Computed values

HSE predicts that ScTi (#187) (superlattice with 3/3 periodicity) (remark: doubtful: it includes the strain energy of another functional's geometry) has an E<sub>f</sub> of 0.1 eV/atom.
r²SCAN predicts that Ru<sub>3</sub>As<sub>2</sub> (#164) has an E<sub>f</sub> of -0.1 eV/atom.
r²SCAN predicts that Ba<sub>2</sub>ZnO<sub>3</sub> (#62) has an E<sub>f</sub> of -2.4 eV/atom.
r²SCAN predicts that ZrMn2B4 (Imm2) has an E<sub>f</sub> of -0.4 eV/atom.
TPSS predicts that CdSiSb<sub>2</sub> (#122) has an E<sub>f</sub> of 0.1 eV/atom.
r²SCAN predicts that AgV<sub>4</sub>S<sub>8</sub> (#8) has an E<sub>f</sub> of -1.0 eV/atom.
r2SCAN+rVV10 predicts that KCu<sub>2</sub>TcCl<sub>8</sub> (#2) has an E<sub>f</sub> of -1.1 eV/atom.
r2SCAN+rVV10 gives Mn2VS4 (P2/m) an E<sub>f</sub> of -1.1 eV/atom.
r²SCAN predicts that NiCo3As3S5 (R3) has an E<sub>f</sub> of -0.4 eV/atom.
PET-MAD (a learned potential that was trained on r2SCAN), at its own relaxed structure and not DFT's predicts that witherite (BaCO<sub>3</sub>) has an E<sub>f</sub> of -2.5 eV/atom. Experiment gives it a formation enthalpy of -1216 kJ/mol (298 K).
HSE gives schafarzikite-type MgSb<sub>2</sub>O<sub>4</sub> an E<sub>f</sub> of -1.8 eV/atom.
GGA-PBEsol predicts that TiCu5 (Cmmm) has an E<sub>f</sub> of 0.0 eV/atom.